Calculated properties

- SnAl2Te (I-42d): HSEsol magnetic moment per formula unit 0.00 μB